Crystal & Symmetry & Method & Remark & Result \\
\hline
Ba₂O₆PbPt₂Sr & Cm & DFT-PBEsol & without LO-TO splitting & top zone-centre optical mode 607 cm^-1 \\
orthorhombic PtGe₂(110) on a β-WP₂(111) substrate & - & r²SCAN+rVV10 & - & work of separation (WoS) 1.99 J m-2; shortest interatomic distance across the interface 2.43 angstrom; contact potential difference V_CPD -0.175 eV \\